Calculations on Ca6HfS8 (space group Fm-3m) with r2SCAN yield a Debye sound velocity of 3.85 km/s, a maximum sound velocity over all directions of 6.17 km/s, a min. single-crystal sound speed (all directions) of 3.23 km/s, a polycrystalline acoustic impedance of 18.1 MRayl and a Cahill minimum thermal conductivity κ_min at 300 K of 0.77 W m⁻¹ K⁻¹.